First-principles data

tetragonal intermetallic Mn₃CoIr₁₂ (P4/mmm) by DFT-r2SCAN => net moment 0.00 μB/atom
cubic francium copper americium bromide (Fr₂CuAmBr₆) (Fm-3m) by r²SCAN+rVV10 => net moment 0.60 μB/atom